Simulation summary

r2SCAN run on a-Fe₆₀Ni₂₁Zr₁₉ (remark: a learned potential made the glass) finished: harmonic heat capacity (500 K) = 0.385 J/(g K), harmonic heat capacity (600 K) = 0.388 J/(g K)
r2SCAN run on LaCuGe in P6̄m2 finished: field gradient Vzz (La) = -7.60 ×10²¹ V/m², field gradient's asymmetry (La) = 0.00, quadrupole coupling size (La) = 37.9 MHz, highest NQR line (La) = 8.11 MHz, field gradient Vzz (Cu) = 9.39 ×10²¹ V/m², field gradient's asymmetry (Cu) = 0.00
HSE06 run on alpha-SnO in P4/nmm, F on O's site next to Ga on Sn's site finished: transition level above valence band (+2/0) = 0.21 eV, transition level below conduction band (+2/0) = 0.40 eV
r2SCAN run on Sc₈TiGa₂ in C2/m finished: density = 3.77 g/cm³
r²SCAN+rVV10 run on Cs2SnIBrCl2 in I4mm finished: field gradient Vzz (Br) = 13.7 ×10²¹ V/m², field gradient's asymmetry (Br) = 0.00, quadrupole coupling size (Br) = 102 MHz, highest NQR line (Br) = 51.0 MHz, field gradient Vzz (Cl) = 9.80 ×10²¹ V/m², field gradient's asymmetry (Cl) = 0.16
G0W0+BSE run on SeO2 in P42/mbc, -3.6% uniaxial strain along [100] finished: binding energy of the lowest direct exciton = 0.835 eV, energy of the lowest bright exciton = 4.814 eV, onset of strong absorption (10 per μm) = 4.648 eV, reflectance at 589 nm = 13.26 %, refractive index at 589 nm = 2.146 [experiment: unstrained SeO2 (P42/mbc): refractive index 1.76 (at 589 nm)]
PBEsol run on Lu₂Ni₂Al in Immm (remark: without LO-TO splitting) finished: top optical phonon = 329 cm⁻¹
r²SCAN+rVV10 run on NaMg2AlS4 in I-4 finished: energy of formation = -1.48 eV per atom
r²SCAN+rVV10 with HSE06 band edges run on Fm-3m Cu(111) on R-3m Ba3Nb2O8(0001) (remark: this method failed a lab check: a barrier's change between two metals on one substrate) finished: electron barrier = 3.37 eV, hole barrier = 2.82 eV
r2SCAN run on Ag₂HPO₄ in P3₁12, Ag-site Pt (Pt(Ag)) (5-fold site), 1 in 6 finished: lattice constant a = 6.487 Å, lattice constant c = 8.341 Å, mean distance from the doped site to its 2 nearest neighbours = 2.031 Å, change in volume per atom = -0.259 %
r2SCAN run on Y9In3N2 in P-3m1 finished: compliances at 0 K (S11 + S12) = 6.24 1/TPa, compliances at 0 K (S13) = -1.55 1/TPa, compliances at 0 K (S33) = 7.93 1/TPa
r²SCAN+U run on CoAl₄B₂O₁₀ in P2₁/c finished: energy above hull = 14 meV/atom, density = 4.08 g/cm³